B2 HfRu (space group Pm-3m)
functional: OFR2
magnetic moment per atom: 0.00 μB per atom

SrHCl(001)/ZnSe(100) interface
functional: r2SCAN+rVV10 with HSE06 band edges
band offset VBM(SrHCl) − VBM(ZnSe): -1.70 eV
band offset CBM(SrHCl) − CBM(ZnSe): 1.00 eV

Zr3Zn (space group #139)
functional: r2SCAN+SOC
ΔHf: -0.13 eV atom⁻¹

Zr2Se3 (space group #11)
functional: DFT-r2SCAN
calculated band gap Eg: 0.00 eV

BaMgAsF (space group #129), Ba on the Mg site, in the growth environment that most promotes this defect
functional: r2SCAN with HSE06 band edges
formation energy ΔEf with the Fermi level at the center of the bandgap: 2.65 eV

Na2B29 (space group #44)
functional: DFT-r2SCAN
Im ε_inter at ħω = 3 eV: 4.3
Im ε_inter at ħω = 5 eV: 6.1

CdIn2GeN4 (space group #121), neutral Cd vacancy, 32-atom simulation cell
functional: DFT (LDA)
calculated gap between the highest occupied and lowest unoccupied levels: 0.154 eV

Mg2HfPd3 (space group Cmmm)
functional: DFT-r2SCAN
CIELAB lightness L*: 76
redness (a*): 4
yellowness (b*): 12
CIE 1976 a,b chroma: 12

portlandite (hydrated lime)
functional: DFT-PBE
lattice constant a: 3.620 angstrom
c: 5.002 angstrom
expt.: a = 3.59 Å (hP3)

Sc3Pd7Si4 (space group C2/m)
functional: DFT-r2SCAN
Im ε_inter at ħω = 3 eV: 12
Im ε_inter at ħω = 5 eV: 6.6

AgSiBO4 (space group I-4)
functional: DFT-r2SCAN
G-modulus: 56.9 GPa
Young's modulus: 150 GPa
Poisson's ratio (μ): 0.32
density: 4.46 g/cm³
B: 136 GPa
elastic anisotropy (universal index): 0.23

barium orthoborate (space group #12)
functional: DFT-r2SCAN
elastic tensor component C11: 157 GPa
elastic tensor component C12: 43.6 GPa
elastic tensor component C13: 40.8 GPa
elastic tensor component C22: 144 GPa
elastic tensor component C23: 52.7 GPa
elastic tensor component C33: 54.2 GPa

CsTi2(PO3F)2(PO4)F2 (space group #13)
functional: DFT-HSE06
calculated band gap Eg: 4.66 eV

Fr2CuAgTiS4 (space group #21), under uniaxial strain of +2% in the [010] direction, other dimensions fixed
functional: DFT-r2SCAN
lowest zone-center optical phonon frequency (negative if imaginary): 17.30 cm⁻¹
average electronic part of the relative permittivity: 4.799
polarization-averaged long-wavelength refractive index: 2.191

Mg6Ge2Si (space group #71), electrons as charge carriers
functional: r2SCAN + spin-orbit coupling
remark: The undoped crystal's own electrons and holes change the coefficient by 10 μV/K or more up to 10¹⁹ per cm³ at 600 K and up to 10¹⁹ at 900 K, and the second set's often at heavier doping and lower temperature too. Those values hang on the gap, and on giving electrons and holes the same relaxation time. r2SCAN usually makes a gap too narrow. HSE06 gives these bands a gap of 0.47 eV
S at carrier concentration 1e+18 cm⁻³ and T = 300 K: -424 μV K⁻¹
S at carrier concentration 1e+19 cm⁻³ and T = 300 K: -233 μV K⁻¹
S at carrier concentration 1e+20 cm⁻³ and T = 300 K: -86 μV K⁻¹
S at carrier concentration 1e+21 cm⁻³ and T = 300 K: -31 μV K⁻¹

MgZn2Mn3O8 (space group #1)
functional: r2SCAN+U shifted to the HSE06 gap
calculated onset–gap separation (E_onset − E_gap): 0.18 eV
direct optical absorption onset E_onset at 10 μm⁻¹: 3.97 eV
optical absorption coefficient for vertical transitions at a wavelength of 589 nm: 0.00 per μm
ideal solar cell efficiency for a 0.5 μm thick absorber with direct absorption only: 9.4 %